Pb₂Ca₆NF [Fm-3m]
functional: SevenNet-0 (machine-learned potential)
conventional cell volume: 990.4 Å³
number of formula units Z: 4

SrTaO3 [P4/mbm]
functional: DFT-LDA
conventional cell volume (Z = 2): 125.6 Å³

Al₄CuPt [Cmme]
functional: GGA-PBE
conventional cell volume (24 atoms): 380.0 Å³
volume per atom: 15.83 Å³

Mn₄VTi [P-3m1]
functional: HSE03
conventional cell volume (Z = 2): 140.4 Å³

VTaCa₂O₆ [P-1]
functional: r2SCAN+U
conventional cell volume (20 atoms): 234.0 Å³
volume per atom: 11.70 Å³

Co₂MnO₆H [Pmn2₁]
functional: r²SCAN
conventional cell volume: 160.2 Å³
number of formula units Z: 2

ordered Mg₀.₂₅Zn₀.₇₅O [Pmmm]
functional: MACE-MPA-0 (machine-learned potential)
conventional cell volume (8 atoms): 80.49 Å³
volume per atom: 10.06 Å³

Cs12Ag5BiCuV5Te20Se4 [F222]
functional: r2SCAN+rVV10
conventional cell volume: 7254 Å³
number of atoms in the cell: 192

RaGeO3 [C2/c]
functional: r2SCAN+rVV10
conventional cell volume (Z = 12): 1154 Å³

Ga₂CuBa [R-3m]
functional: PET-OMat-S (machine-learned potential)
conventional cell volume (hexagonal axes): 291.4 Å³
number of formula units Z: 3

AlIn₇N₈ [P-42m]
functional: GFN1-xTB (tight binding)
conventional cell volume: 267.0 Å³
number of formula units Z: 1

BiNaS₂ [Fdd2]
functional: r²SCAN
conventional cell volume (Z = 8): 771.2 Å³

Pd₅RhTi₆ [Immm]
functional: r²SCAN
conventional cell volume (24 atoms): 367.7 Å³

GaLu₂Si₂ [Immm]
functional: PET-OMat-S (machine-learned potential)
conventional cell volume: 193.1 Å³
number of atoms in the cell: 10

RuSnBaO₅ [Pbam]
functional: r²SCAN
conventional cell volume: 457.6 Å³
number of atoms in the cell: 32
volume per atom: 14.30 Å³

trirutile Ta₂MgO₆
functional: HSE
conventional cell volume: 204.8 Å³
number of atoms in the cell: 18
volume per atom: 11.38 Å³

Ta₆CN₂ [P-31m]
functional: r2SCAN+SOC
conventional cell volume: 120.8 Å³
number of atoms in the cell: 9
volume per atom: 13.42 Å³

Au₂LaB₂ [I4/mmm]
functional: PET-OMat-S (machine-learned potential)
conventional cell volume (Z = 2): 161.0 Å³

ordered Mg₀.₂₅Cd₀.₇₅ [Pm-3m]
functional: DFT-LDA
conventional cell volume: 77.98 Å³
number of atoms in the cell: 4
volume per atom: 19.50 Å³

VK₃O₄ [I-42m]
functional: r²SCAN
conventional cell volume: 321.6 Å³
number of formula units Z: 2
volume per atom: 20.10 Å³

Rh₄NiCa₂B₄ [Fmmm]
functional: r²SCAN
conventional cell volume: 573.3 Å³
number of atoms in the cell: 44

AuCs₅As₂ [R-3m]
functional: PET-OMAD-S (machine-learned potential)
conventional cell volume (hexagonal axes): 909.8 Å³
number of atoms in the cell: 24
volume per atom: 37.91 Å³

Pd₃MgSc₂ [P-3m1]
functional: r²SCAN
conventional cell volume: 206.5 Å³
number of formula units Z: 2

Cu₂Pt₃ [R-3m]
functional: DFT-LDA
conventional cell volume (hexagonal axes, Z = 3): 201.6 Å³
volume per atom: 13.44 Å³